SevenNet-0 (machine-learned potential) gives the Nb-Mo compound Nb5Mo (Cmmm) a unit-cell volume of 214.3 Å³ and a number of atoms in the cell of 12.
TM gives MgZrCuAg (F-43m) a cell volume V (16 atoms) of 276.1 Å³.